Computed values

4H-carborundum (space group P6₃mc, hexagonal), complex of the oxygen interstitial and a substitutional boron impurity at the carbon site; r2SCAN meta-GGA; E_bind (positive means attraction) for (B_{C}–Oᵢ)⁺² from B_{C}⁺¹ + Oᵢ⁺¹ 2.97 eV; E_bind (positive means attraction) for (B_{C}–Oᵢ)⁺¹ from B_{C}⁰ + Oᵢ⁺¹ 3.06 eV; E_bind (positive means attraction) for (B_{C}–Oᵢ)⁻¹ from B_{C}⁻¹ + Oᵢ⁰ 0.62 eV